Calculated properties

formula	symmetry	method	result
tetragonal Hf3Mn2Au	No. 123	r2SCAN	zz component of the Mn electric-field-gradient tensor in its principal axis system 0.85 ×10²¹ V/m²; EFG asymmetry parameter η at the Mn site 0.00; magnitude of e²qQ/h at the Mn site 6.80 MHz; highest nuclear quadrupole resonance frequency of manganese 2.04 MHz
tetragonal ScMn2Pd9	No. 123	r2SCAN	elastic constant C11 205 GPa; elastic constant C12 136 GPa; elastic constant C13 139 GPa; elastic constant C33 205 GPa; elastic constant C44 85.7 GPa; elastic constant C66 82.9 GPa